At the LDA level, CoPtSi2 [Pmc21, #26] shows a cell volume (8 atoms) of 102.8 Å³.
At the WC level, Cd3ZnO4 [P-43m] shows a cell volume of 120.5 Å³, a number of formula units Z of 1 and a volume per atom of 15.06 Å³.
According to r2SCAN, Zn6Au6Ca [P6/mmm, #191] has a cell volume of 217.6 Å³, a number of formula units Z of 1 and a volume per atom of 16.74 Å³.
According to PBEsol, Ag7PtPd [P-6, #174] has a cell volume (9 atoms) of 146.9 Å³.
At the LDA level, aluminum arsenide (AlAs) shows a cell volume of 179.0 Å³ and a number of formula units Z of 4.
At the r2SCAN level, cotunnite-type calcium hydride [Pnma, #62] shows a cell volume (Z = 4) of 141.2 Å³.
At the r2SCAN level, Sn2Zn2LaNa [P63/mmc, #194] shows a cell volume (Z = 2) of 286.9 Å³.
According to r2SCAN, Au3Mn4Li2 [Aem2, #39] has a cell volume (Z = 4) of 559.8 Å³.
According to r2SCAN, RuCuO3 [P2/m, #10] has a cell volume of 854.4 Å³ and a number of atoms in the cell of 80.
At the r2SCAN level, BaScPd2Ga2 [P-3m1] shows a cell volume (6 atoms) of 133.0 Å³.
At the rev-vdW-DF2 level, 6H-lead(II) iodide shows a cell volume (Z = 3) of 382.0 Å³.
At the PBEsol level, AlFeCo7Ta3 [P3m1, #156] shows a cell volume of 144.1 Å³, a number of formula units Z of 1 and a volume per atom of 12.01 Å³.
At the r2SCAN level, CaSr2P2 [Pnma, #62] shows a cell volume (Z = 4) of 580.0 Å³ and a volume per atom of 29.00 Å³.
At the r2SCAN+rVV10 level, ZnSb2F8 [C2/m, #12] shows a cell volume of 310.2 Å³ and a number of formula units Z of 2.
According to LDA, SnPt4Zr [F-43m, #216] has a cell volume (24 atoms) of 408.4 Å³ and a volume per atom of 17.02 Å³.
According to r2SCAN, Ti9Sr7P4O16 [I4mm, #107] has a cell volume (72 atoms) of 1027 Å³ and a volume per atom of 14.27 Å³.